| crystal | space group | system | method | result |
|---|---|---|---|---|
| CH6F6N3As | R-3m | - | PET-OMat-S+D3(BJ) (machine-learned potential) | softest optical mode frequency at q = 0 (negative if unstable) 61.17 cm^-1 |
| Ga4TeS3 | P3m1 | -2.25% biaxial strain in the (0001) plane | PET-MAD-S 1.6+D3(BJ) (machine-learned potential) | softest optical mode frequency at q = 0 (negative if unstable) 21.66 cm^-1 |
| CdSb2 | I4_122 | - | GGA-PBEsol | softest optical mode frequency at q = 0 (negative if unstable) 33.04 cm^-1 |
| Li2Hg2PSb | R3m | -1% uniaxial strain along [1-100] | r²SCAN | softest optical mode frequency at q = 0 (negative if unstable) 27.56 cm^-1 |
| infinite-layer CaFeO2 | P4/mmm | - | GGA-PBEsol | softest optical mode frequency at q = 0 (negative if unstable) 207.7 cm^-1 |
| AgGa4AlSe8 | P-42m | - | r²SCAN | softest optical mode frequency at q = 0 (negative if unstable) 39.65 cm^-1 |
| BaYCuS3 | Cmcm | +2.25% shear strain between [001] and [010] | r²SCAN | softest optical mode frequency at q = 0 (negative if unstable) 63.30 cm^-1; direction-averaged optical dielectric constant 6.027; polarization-averaged long-wavelength refractive index 2.455 |
| SnGePAs | R3m | - | PET-OMat-S (machine-learned potential) | softest optical mode frequency at q = 0 (negative if unstable) 60.00 cm^-1 |